Simulation summary

r2SCAN gives Ba2Rh3IrGe4 (P-4m2) an interband imaginary permittivity ε″ at 3 eV of 12 and an interband imaginary permittivity ε″ at 5 eV of 5.8. HSE06 gives F4ORb2Se (#63) a calculated bandgap of 6.81 eV. r2SCAN gives AsF6Tl (#148) a volume of 15.1 Å³/atom. r2SCAN gives La3Mo2N6 (#139) a g(E_F) of 0.38 per eV per atom. HSE06 gives Ag2KPS3Se (#8) a calculated bandgap of 2.01 eV. r2SCAN gives an AgAl2LiO8Zn4(1 1 -1) slab (#7) (remark: may be polar) a γ_surf of 1.04 J m-2. r2SCAN gives AuBiC2Sc4 (#187) an occupied Bi 6s band center relative to the Fermi level of -11.43 eV, a Bi 6p electron count per atom (filled states) of 3.6 and an occupied Bi 6p band center relative to the Fermi level of -3.19 eV. HSE06 with spin–orbit coupling gives conduction-band electrons in ordered Mg0.5Hg0.5Se (#160) a S at carrier concentration 1e+18 cm⁻³ and T = 300 K of -207 uV/K and a S at carrier concentration 1e+19 cm⁻³ and T = 300 K of -69 uV/K. r2SCAN+U+rVV10 gives CuF2·2H2O (C2/m) a mean Cu spin magnetic moment including the spin polarization it induces of 1 μB. HSE06+BSE gives AgAl3Cu2O6 (#12) a n(589 nm) with excitonic effects of 2.462. r2SCAN+U predicts that CrInO6Sr3 (#167) (calculated at 600 K) has a frequency at which the normalised accumulated lattice thermal conductivity reaches 50% of 66 cm⁻¹ and a frequency at which the normalised accumulated lattice thermal conductivity reaches 90% of 188 cm⁻¹. r2SCAN predicts that ordered Mg0.5Cd0.5S0.5Se0.5 (#156) (+1% biaxial strain parallel to (0001)) has a lowest optical phonon frequency at Γ (imaginary shown as negative) of 28.37 cm⁻¹, an average ε_∞ of 4.824 and a static refractive index n(0) averaged over directions of 2.196. r2SCAN shifted to the HSE06 gap gives rubidium bichromate (Rb2Cr2O7) (#2) a static index of refraction (electronic only) of 1.87, a high-frequency dielectric constant of 3.49, a real part of the complex refractive index at 589 nm of 1.93, a static electronic birefringence of 0.117, a Δn(589 nm) of 0.128 and an Abbe coefficient of 19. Experiment gives Rb2Cr2O7 (phase not stated) a refractive index of 1.712 (at 589 nm, least principal value). r2SCAN gives a Ce4Cl3NS3(1 0 0) slab (#36) (top layer Cl (out of CeSCl), then CeS (out of CeSCl) and Ce2NSCl, from the bulk band edges) an E_vac − E_VBM of 4.31 eV. r2SCAN gives Ge2O7SrZr (#5) (calculated at 600 K) a κ_lat of 1.6 W/(m·K), a monoisotopic lattice thermal conductivity of 1.6 W/(m·K), a lattice thermal conductivity at a grain size of 100 nm of 1.5 W/(m·K), a thermal diffusivity due to phonons of 0.59 mm²/s, a constant-volume volumetric heat capacity ρc_v of 2.72 MJ/(m³ K) and a heat-capacity-weighted anharmonic linewidth (% of frequency) of 7.2. the study of adsorption in BEEF-vdW (on RPBE's structures) gives an AlGa2Ti3(1 1 0) slab (#123) (slab: large) a BEEF-vdW ensemble spread of the H* binding energy of 0.09 eV, a BEEF-vdW ensemble spread of the N* binding energy of 0.37 eV and a BEEF-vdW error estimate for the adsorption energy of hydrogen relative to that of nitrogen of 0.34 eV. r2SCAN predicts that AsNaO5Ru (#15) has an electron effective mass m_n* (density of states) of 1.3 m_e, a N_c at room temperature of 3.7e+19 cm⁻³, an energy separation to the next conduction band of the same spin of 0.06 eV, an effective mass of a hole (m*_h) of 7.0 m_e, a valence band DOS mass of 11 m_e and an effective density of states for holes at room temperature of 8.9e+20 cm⁻³. r2SCAN gives lanthanum hydride oxide (LaHO) (#129) an E_above_hull of 0.0 meV atom⁻¹, an energy of cohesion of 5.44 eV atom⁻¹ and a calculated density of 5.56 g/cm³. r2SCAN gives Se impurity on a mixed (Ge,Si) site at the interface between NiSi0.5Ge0.5(010) and Si0.5Ge0.5(001) (1.62·10¹⁴ at./cm²) (remark: a nearly equal site gives another shift; an idealized interface; this method failed its lab check) a ΔE (substituting for Si in bulk Si0.5Ge0.5, relative to the main interface site) of 1.36 eV, a ΔE (substituting for Ge in bulk Si0.5Ge0.5, relative to the main interface site) of 1.23 eV, a relative energy ΔE (substituting for Si in Si0.5Ge0.5 atomic layer 7, main interface site = 0) of 1.26 eV, an E_rel (replacing Ge, Si0.5Ge0.5 atomic layer 3, ref. main interface site) of 0.63 eV, an energy difference ΔE (Ge site in the 2nd Si0.5Ge0.5 atomic plane minus main interfacial site) of 0.19 eV and an energy difference ΔE for Ge-site substitution in the first Si0.5Ge0.5 atomic layer, measured from the main interface site of 0.02 eV. r2SCAN with spin–orbit coupling gives electrons in ZnGa2S4 (P-42m) a peak τ-scaled power factor σS²/τ at room temperature of 4.2 ×10¹⁰ W/(m K² s), a peak τ-scaled power factor σS²/τ at 600 K of 16 ×10¹⁰ W/(m K² s) and a peak τ-scaled power factor σS²/τ at 900 K of 35 ×10¹⁰ W/(m K² s). r2SCAN+rVV10 predicts that Bi2Rb3ScSe6 (#12) has an E_above_hull of 3 meV atom⁻¹, an energy of cohesion of 3.56 eV atom⁻¹, a calculated density of 5.48 g/cm³ and a formation energy per atom including spin-orbit coupling of -1.178 eV atom⁻¹. PBEsol predicts that Br4FeRb2 (#139) (remark: not the ground state) has a DOS near E_F (about ±0.2 eV) of 0.785 states/eV per atom, a spin polarisation near the Fermi level of -99.30 %, a second-order elastic constant C11 of 32.98 GPa, a second-order elastic constant C12 of 11.43 GPa, a second-order elastic constant C13 of 13.60 GPa and a second-order elastic constant C33 of 35.76 GPa. r2SCAN+U predicts that CrO4Rh (#65) has an average Bader charge of Cr of 2.05 e, an average Bader charge of Rh of 1.74 e and an average Bader charge of O of -0.95 e. r2SCAN+rVV10 gives the (110) surface of vacancy-ordered double perovskite Rb2PdCl6 (Fm-3m) (ending in 2 Cl over Rb2PdCl2) a filled surface-state position with respect to the VB maximum of 0.19 eV and a direction-averaged surface stress (tensile positive) of 0.0 N/m.